{"compound": "monoclinic CdZn₂Te₃", "space_group": "Cc, monoclinic", "system": "Te-on-Cd antisite (TeCd)", "method": "r2SCAN+rVV10 with HSE06 band edges", "emission FWHM at 300 K for hole capture in charge state -1 [eV]": 0.44}
{"compound": "orthorhombic La₃Pd₅Ge", "space_group": "Imma, orthorhombic", "method": "r²SCAN", "unscreened plasma frequency [eV]": 2.34, "√⟨v_F²⟩ [×10⁵ m/s]": 3.17, "product of resistivity and mean free path [×10⁻¹⁶ Ω m²]": 31.7, "lowest free-carrier plasma energy [eV]": 2.00, "largest principal plasma frequency [eV]": 2.71, "best-axis ρλ [×10⁻¹⁶ Ω m²]": 25.2}
{"compound": "MgZr6Rh5", "space_group": "Immm", "method": "r²SCAN", "imaginary part of the dielectric constant due to interband transitions at 3 eV": 13, "imaginary part of the dielectric constant due to interband transitions at 5 eV": 12}
{"compound": "hexagonal Ta₂VMn₃", "space_group": "P6₃/mmc, hexagonal", "method": "r²SCAN", "net magnetization [μB per atom]": 0.00}